crystal; symmetry; theory; remark; result
Li4 Mn5 O11; P-1; r²SCAN+U; -; calculated E_g^dir 0.91 eV
Fe1 Se4 V2; Cm; DFT-HSE06; -; "calculated E_g^dir 0.86 eV; theoretical density 5.78 g/cc"
B2 Cd1 O6 Zr1; P312; r²SCAN+rVV10; -; calculated E_g^dir 4.91 eV
ordered In0.5Ga0.5Se0.5S0.5; P63mc; DFT-HSE06; -; calculated E_g^dir 1.59 eV
Be1 C4 K2; I-42d; DFT-r2SCAN; -; calculated E_g^dir 4.01 eV
B1 K3 P2; P21/c; DFT-HSE06; -; calculated E_g^dir 2.64 eV
PrAlO3; R-3c; DFT-HSE06; 4f levels left out; calculated E_g^dir 5.63 eV
Ba1 O3 Pt1; P63mc; DFT-HSE06; -; calculated E_g^dir 3.79 eV